Q: What does PET-MAD-S 1.6 (machine-learned potential) give for the Ti-Nb-Al compound Ti₂NbAl₃ (space group P3̄m1)?
A: The conventional cell volume (6 atoms) is 97.28 Å³ and the volume per atom is 16.21 Å³.